First-principles data

HSE12s+SOC gives Ba₂O₆SbTl (space group I4/m) a unit cell volume of 290.3 Å³, a number of atoms in the cell of 20 and a volume per atom of 14.51 Å³.
r2SCAN+U gives FeIn₂MnO₆ (space group P6̄m2) a volume of the conventional unit cell (Z = 1) of 117.2 Å³.
PBE+D3(BJ) predicts that t-tellurium has a conventional cell volume of 96.14 Å³ and a number of atoms in the cell of 3.
SevenNet-l3i5 (machine-learned potential) predicts that Cs₂ScSe₄Y (space group P3̄m1) has a cell volume (Z = 1) of 252.1 Å³.
DFT (PBEsol) gives BaS₂Te (space group P4̄2₁m) a conventional cell volume of 204.0 Å³ and a number of atoms in the cell of 8.
PET-OMat-S (machine-learned potential) predicts that Al₂As₃GaIn₃P₃ (space group Cm) has a unit cell volume (Z = 2) of 599.4 Å³ and a volume per atom of 24.98 Å³.
DFT (PBEsol) predicts that CaMgIn2 (space group Fm-3m) has a unit-cell volume (16 atoms) of 392.3 Å³.
LAK gives AlNbO₆PbSr (space group F4̄3m) a conventional cell volume (40 atoms) of 492.8 Å³.
r2SCAN meta-GGA predicts that Nb7InGa24 (space group P4/mmm) has a volume of the conventional unit cell (32 atoms) of 515.5 Å³ and a volume per atom of 16.11 Å³.
r2SCAN+U gives GeK₂O₉Si₂Ti (space group P2₁/m) a unit cell volume of 407.7 Å³ and a number of atoms in the cell of 30.
r2SCAN meta-GGA predicts that LaCu2B2C (space group I4/mmm) has a unit cell volume (12 atoms) of 150.7 Å³ and a volume per atom of 12.56 Å³.
DFT (PBEsol) gives Ge₂Na₂Se₆Zn (space group I4/mcm) a volume of the unit cell (44 atoms) of 1114 Å³.